According to derived from a calculation of masses (PBEsol's bands fitted to HSE06's, without spin-orbit coupling), antifluorite Li2S (space group Fm-3m) has a limited electron density-of-states effective mass (HSE06) of 0.84 m0.